MACE-MPA-0 (machine-learned potential) gives Ti5Si (space group R32) a cell volume (hexagonal axes) of 287.8 Å³ and a number of atoms in the cell of 18.

r2SCAN+rVV10 predicts that Ge₂MoO₇ (space group P2₁/c) has a volume of the unit cell (Z = 4) of 409.2 Å³.

r2SCAN+rVV10 predicts that S₄SbY (space group P1̄) has a unit cell volume (Z = 2) of 312.1 Å³ and a volume per atom of 26.01 Å³.

DFT-r2SCAN predicts that the sodium lanthanum sulfide NaLaS₂ (space group R3̄m) has a conventional cell volume (hexagonal axes) of 306.8 Å³, a number of formula units Z of 3 and a volume per atom of 25.57 Å³.

BEEF-vdW gives Ag2CdGeS2Se2 (space group Fmm2) a unit cell volume (Z = 4) of 837.4 Å³ and a volume per atom of 26.17 Å³.

DFT-PBEsol gives AlGa₃NSb₃ (space group Pmm2) a unit cell volume of 181.4 Å³, a number of formula units Z of 1 and a volume per atom of 22.67 Å³.

DFT-r2SCAN predicts that AlZrGe2N5 (space group R3m) has a unit cell volume (hexagonal axes) of 303.2 Å³ and a number of atoms in the cell of 27.

PET-OMat-S (machine-learned potential) predicts that Cu3Mg2CdP4 (space group P-42m) has a unit cell volume (10 atoms) of 184.1 Å³ and a volume per atom of 18.41 Å³.